{"compound": "elemental silver (Ag)", "space_group": "R-3m, rhombohedral", "method": "r²SCAN", "distance to the convex hull [meV atom⁻¹]": 0.0, "cohesive energy [eV atom⁻¹]": 2.87, "electronic DOS g(EF) [per eV per atom]": 0.27, "γ_bare [mJ/(mol K²)]": 0.64, "ρ [g/cm3]": 10.35, "lab value": "Ag (Fm-3m): Sommerfeld coefficient 0.646 mJ/(mol K²) (low-temperature specific heat), density 10.5 g/cm³ (bulk); Ag (fcc, Fm-3m): cohesive energy 3 eV per atom"}
{"compound": "yttrium copper antimonide (YCuSb2)", "space_group": "P4/nmm, tetragonal", "method": "r²SCAN", "theoretical density at a temperature of 300 K [g/cm3]": 7.07, "bulk modulus without zero-point or thermal effects [GPa]": 74, "bulk modulus K at T = 0 K [GPa]": 73, "bulk modulus K at room temperature [GPa]": 69, "Cp at room temperature [J/(mol K)]": 100.8, "specific heat capacity at room temperature [J/(g K)]": 0.254}